Q: What does DFT-PBEsol give for WCrSi4C6 (space group No. 156) (remark: another spin order may be lower)?
A: The total magnetic moment is 1.91 μB/formula unit.

Q: What does DFT-r2SCAN give for AgMgGaSe3 (space group Cc)?
A: The total magnetic moment is 0.00 μB/formula unit.